- Prussian blue analogue CdPd(CN)₆: r2SCAN meta-GGA unit cell volume 1319 Å³, number of atoms in the cell 56, volume per atom 23.56 Å³
- ordered Ba₀.₅Ca₀.₅Se (space group R-3m): DFT-LDA unit cell volume (hexagonal axes, 12 atoms) 349.7 Å³, volume per atom 29.14 Å³
- rhombohedral perovskite PrAlO₃: MACE-MPA-0 (machine-learned potential) cell volume (hexagonal axes) 329.7 Å³, number of atoms in the cell 30
- Ti₅Ge (space group Cmmm): MACE-MPA-0 (machine-learned potential) (remark: doubtful: it relaxed to a cell whose proportions differ from the given one's by over 8%) cell volume (Z = 2) 196.2 Å³
- TiMoC₂ (space group R-3m): SevenNet-l3i5 (machine-learned potential) cell volume (hexagonal axes) 123.4 Å³, number of atoms in the cell 12
- KS (space group P6₃/mmc): GGA-PBEsol conventional cell volume (8 atoms) 233.4 Å³
- Sn (space group R-3m): GGA-PBEsol cell volume (hexagonal axes) 83.54 Å³, number of atoms in the cell 3
- CuAlSSe (space group Cc): PET-OMat-S (machine-learned potential) volume of the conventional unit cell (Z = 4) 325.2 Å³
- K₃YBi₂ (space group P6₃mc): r²SCAN+rVV10 unit-cell volume 492.6 Å³, number of atoms in the cell 12
- ordered KI₀.₅Br₀.₅ (space group P4/mmm): GGA-PBEsol unit cell volume (4 atoms) 158.1 Å³
- AlWMoNi (space group F-43m): r2SCAN meta-GGA conventional cell volume (Z = 4) 226.6 Å³
- NaVCl₃ (space group Cmcm): GGA-PBE unit cell volume (Z = 4) 503.6 Å³, volume per atom 25.18 Å³